Calculated properties

With r2SCAN, we obtain for the barium yttrium silver selenide BaYAgSe3 (Cmcm, #63) (+2% (001) biaxial strain) a maximum first-shell Ag–neighbour separation r_max of 2.670 Å and a lattice strain perpendicular to the (001) planes of -1.099 %.